Computed values

With PET-OMat-S (machine-learned potential), we obtain for TaGeBi (P4/nmm, no. 129) a unit cell volume of 124.8 Å³, a number of formula units Z of 2 and a volume per atom of 20.80 Å³.
With PET-OMat-S (machine-learned potential), we obtain for InAlN$_2$ (P3m1, no. 156) a unit cell volume of 106.1 Å³ and a number of formula units Z of 2.
With PBEsol, we obtain for BiSb$_6$As (R3m, no. 160) a unit cell volume (hexagonal axes) of 713.9 Å³ and a number of formula units Z of 3.
With r2SCAN+rVV10, we obtain for Al$_4$O (P3m1, no. 156) a unit cell volume (15 atoms) of 204.9 Å³ and a volume per atom of 13.66 Å³.
With PBEsol, we obtain for Mn$_4$Al$_4$SiGe$_3$ (I4mm, no. 107) a unit cell volume of 340.3 Å³, a number of atoms in the cell of 24 and a volume per atom of 14.18 Å³.
Calculations on Pb$_2$ZrRuO$_6$ (Pmm2, no. 25) with PBE (remark: doubtful) yield a unit cell volume (10 atoms) of 139.3 Å³.
With revTPSS, we obtain for Ba$_2$ZnH$_6$ (P$\bar{3}$m1, no. 164) a unit cell volume (Z = 1) of 117.6 Å³.
Calculations on LiMgNbO4 (Imma) with r2SCANh yield a unit cell volume (Z = 4) of 313.6 Å³.
With GFN1-xTB (tight binding), we obtain for SiSn (P6$_3$/mmc, no. 194) a unit cell volume of 217.9 Å³ and a number of formula units Z of 4.
With PBEsol, we obtain for Mg$_4$HgS$_2$Se$_3$ (R3m, no. 160) a unit cell volume (hexagonal axes) of 756.1 Å³ and a number of atoms in the cell of 30.
With LAK, we obtain for NaSrTa$_2$O$_6$ (Cmmm, no. 65) a unit cell volume of 257.6 Å³, a number of atoms in the cell of 20 and a volume per atom of 12.88 Å³.
Calculations on Ga$_3$As$_2$Sb (I$\bar{4}$m2, no. 119) with MS2 yield a unit cell volume (12 atoms) of 297.3 Å³.
With r²SCAN, we obtain for Ru$_3$IrTe$_8$ (Pnma, no. 62) a unit cell volume (48 atoms) of 1125 Å³.
Calculations on Ca2MgSe2F2 (R-3m) with r²SCAN yield a unit cell volume (hexagonal axes, 21 atoms) of 398.4 Å³.
With PBEsol, we obtain for Zr2AgZn (P4/mmm) a unit cell volume of 73.81 Å³ and a number of atoms in the cell of 4.
With r²SCAN, we obtain for CaAgSi (Imm2, no. 44) a unit cell volume of 246.2 Å³ and a number of formula units Z of 4.
Calculations on SrPbHf$_2$O$_6$ (Amm2, no. 38) with SevenNet-0 (machine-learned potential) yield a unit cell volume of 283.7 Å³ and a number of formula units Z of 2.
Calculations on KLi$_2$Pd$_3$ (P6/mmm, no. 191) with r²SCAN yield a unit cell volume (Z = 1) of 107.5 Å³.
With SevenNet-l3i5 (machine-learned potential), we obtain for LaMoN$_3$ (Cmcm, no. 63) a unit cell volume of 310.5 Å³ and a number of atoms in the cell of 20.
With PET-OMAD-S (machine-learned potential), we obtain for NiRh$_3$Si$_8$ (Pm$\bar{3}$m, no. 221) a unit cell volume (Z = 1) of 172.6 Å³ and a volume per atom of 14.38 Å³.
With r²SCAN, we obtain for Tl$_2$Ba$_2$GeSe$_5$ (I4/mcm, no. 140) a unit cell volume of 2466 Å³, a number of formula units Z of 8 and a volume per atom of 30.83 Å³.
With r²SCAN, we obtain for Lu$_5$MgAl$_5$SiO$_{18}$ (Cm, no. 8) a unit cell volume (Z = 2) of 654.6 Å³ and a volume per atom of 10.91 Å³.
With r2SCAN+D4, we obtain for T′-La2CuO4 (I4/mmm) a unit cell volume (Z = 2) of 199.5 Å³.
Calculations on tetragonal SrC2 (I4/mmm) with r2SCAN+rVV10 yield a unit cell volume (6 atoms) of 112.8 Å³ and a volume per atom of 18.80 Å³.
With r2SCAN+SOC, we obtain for SrCa$_3$Ag$_6$Ga$_2$ (R3m, no. 160) a unit cell volume (hexagonal axes) of 788.8 Å³, a number of formula units Z of 3 and a volume per atom of 21.91 Å³.
Calculations on TaNb$_2$Sn (P4$_2$/mmc, no. 131) with PBE yield a unit cell volume (Z = 2) of 150.6 Å³ and a volume per atom of 18.82 Å³.
With SevenNet-l3i5 (machine-learned potential), we obtain for Sn$_3$GeO$_8$ (Immm, no. 71) a unit cell volume (24 atoms) of 285.7 Å³.
Calculations on SnZnS2 (P63mc) with r2SCAN+rVV10 yield a unit cell volume of 196.9 Å³, a number of formula units Z of 2 and a volume per atom of 24.61 Å³.
With PBEsol, we obtain for ZrHfZn (I4mm, no. 107) a unit cell volume (6 atoms) of 116.3 Å³.
Calculations on monazite europium orthophosphate with rVV10 yield a unit cell volume of 294.2 Å³ and a number of atoms in the cell of 24.
Calculations on Pd$_9$Pt$_2$Sb (P4/mmm, no. 123) with r²SCAN yield a unit cell volume of 184.4 Å³, a number of atoms in the cell of 12 and a volume per atom of 15.37 Å³.
With r2SCAN+rVV10, we obtain for trigonal GST-124 a unit cell volume (hexagonal axes) of 650.2 Å³ and a number of formula units Z of 3.